Within HSE06 + SOC, In5As3S3 [Pmm2, No. 25] is found to have a undoped carriers of each sign (600 K) of 9e+14 per cm³ and a undoped carriers of each sign (900 K) of 3.9e+16 per cm³.
Within HSE06, NdTeCl [P4/nmm, No. 129] is found to have a undoped carriers of each sign (600 K) of 2.3e+15 per cm³ and a undoped carriers of each sign (900 K) of 1.2e+17 per cm³.
Within r2SCAN + SOC, AgCuHgSnTe4 [I-4, No. 82] (remark: The undoped crystal's own electrons and holes change the coefficient by 10 μV/K or more up to 10²⁰ per cm³ at 300 K, up to 10²⁰ at 600 K and up to 10²⁰ at 900 K, and the second set's often at heavier doping and lower temperature too. Those values, of which some even have their sign reversed, hang on the overlap, and on giving electrons and holes the same relaxation time. r2SCAN can close a real gap. HSE06 gives these bands a gap of 0.11 eV) is found to have a undoped carriers of each sign (300 K) of 3.7e+19 per cm³, a undoped carriers of each sign (600 K) of 5.2e+19 per cm³ and a undoped carriers of each sign (900 K) of 7.8e+19 per cm³.
Sr2CrO5 [C2/m, No. 12] was studied in r2SCAN + SOC (remark: The undoped crystal's own electrons and holes change the coefficient by 10 μV/K or more up to 10¹⁹ per cm³ at 900 K, and the second set's often at heavier doping and lower temperature too. Those values hang on the gap, and on giving electrons and holes the same relaxation time. r2SCAN usually makes a gap too narrow. HSE06 gives these bands a gap of 2.13 eV), where its undoped carriers of each sign (600 K) equals 4.5e+16 per cm³ and its undoped carriers of each sign (900 K) equals 2.4e+18 per cm³.
Within r2SCAN + SOC, BaCaSi [P4/nmm, No. 129] (remark: The undoped crystal's own electrons and holes change the coefficient by 10 μV/K or more up to 10¹⁸ per cm³ at 300 K, up to 10²⁰ at 600 K and up to 10²⁰ at 900 K, and the second set's often at heavier doping and lower temperature too. Those values, of which some even have their sign reversed, hang on the gap, and on giving electrons and holes the same relaxation time. r2SCAN usually makes a gap too narrow. HSE06 gives these bands a gap of 0.44 eV) is found to have a undoped carriers of each sign (300 K) of 2.1e+17 per cm³, a undoped carriers of each sign (600 K) of 5.2e+18 per cm³ and a undoped carriers of each sign (900 K) of 2.3e+19 per cm³.
Within r2SCAN + SOC, CuAu-type In0.5Ga0.5P is found to have a undoped carriers of each sign (900 K) of 6.7e+15 per cm³.
Within r2SCAN + SOC, Cu2O [Cmcm, No. 63] (remark: The undoped crystal's own electrons and holes change the coefficient by 10 μV/K or more up to 10¹⁸ per cm³ at 600 K and up to 10¹⁹ at 900 K, and the second set's often at heavier doping and lower temperature too. Those values, of which some even have their sign reversed, hang on the gap, and on giving electrons and holes the same relaxation time. r2SCAN usually makes a gap too narrow. HSE06 gives these bands a gap of 1.89 eV) is found to have a undoped carriers of each sign (600 K) of 3e+17 per cm³ and a undoped carriers of each sign (900 K) of 5.6e+18 per cm³.
Within r2SCAN + SOC, ordered CdSnSb1.5As0.5 [C2, No. 5] (remark: The undoped crystal's own electrons and holes change the coefficient by 10 μV/K or more up to 10¹⁹ per cm³ at 300 K, up to 10¹⁹ at 600 K and up to 10²⁰ at 900 K, and the second set's often at heavier doping and lower temperature too. Those values, of which some even have their sign reversed, hang on the gap, and on giving electrons and holes the same relaxation time. r2SCAN usually makes a gap too narrow. HSE06 gives these bands a gap of 0.04 eV) is found to have a undoped carriers of each sign (300 K) of 6.4e+17 per cm³, a undoped carriers of each sign (600 K) of 2.9e+18 per cm³ and a undoped carriers of each sign (900 K) of 9.6e+18 per cm³.
Within HSE06 + SOC, InAlSb2 [I-42d] is found to have a undoped carriers of each sign (600 K) of 1.8e+14 per cm³ and a undoped carriers of each sign (900 K) of 2.1e+16 per cm³.
Within r2SCAN + SOC, InSiP3 [Pnma, No. 62] (remark: The undoped crystal's own electrons and holes change the coefficient by 10 μV/K or more up to 10¹⁸ per cm³ at 300 K, up to 10¹⁹ at 600 K and up to 10²⁰ at 900 K, and the second set's often at heavier doping and lower temperature too. Those values, of which some even have their sign reversed, hang on the gap, and on giving electrons and holes the same relaxation time. r2SCAN usually makes a gap too narrow. HSE06 gives these bands a gap of 0.50 eV) is found to have a undoped carriers of each sign (300 K) of 5.9e+17 per cm³, a undoped carriers of each sign (600 K) of 8.9e+18 per cm³ and a undoped carriers of each sign (900 K) of 2.9e+19 per cm³.
Within r2SCAN + SOC, YCu2ScTe4 [P2/m, No. 10] (remark: The undoped crystal's own electrons and holes change the coefficient by 10 μV/K or more up to 10¹⁸ per cm³ at 300 K, up to 10¹⁹ at 600 K and up to 10²⁰ at 900 K, and the second set's often at heavier doping and lower temperature too. Those values hang on the gap, and on giving electrons and holes the same relaxation time. r2SCAN usually makes a gap too narrow. HSE06 gives these bands a gap of 0.49 eV) is found to have a undoped carriers of each sign (300 K) of 4.2e+17 per cm³, a undoped carriers of each sign (600 K) of 5e+18 per cm³ and a undoped carriers of each sign (900 K) of 1.7e+19 per cm³.
CaY2Te4 [P2/m, No. 10] was studied in r2SCAN + SOC (remark: The undoped crystal's own electrons and holes change the coefficient by 10 μV/K or more up to 10¹⁹ per cm³ at 900 K, and the second set's often at heavier doping and lower temperature too. Those values hang on the gap, and on giving electrons and holes the same relaxation time. r2SCAN usually makes a gap too narrow. HSE06 gives these bands a gap of 0.90 eV), where its undoped carriers of each sign (300 K) equals 4.7e+13 per cm³, its undoped carriers of each sign (600 K) equals 7.1e+16 per cm³ and its undoped carriers of each sign (900 K) equals 1.2e+18 per cm³.